First-principles data

With HSE, we obtain for CaBeSe₂ [I4̄2d] a magnetic moment per atom of 0.0 μB/atom.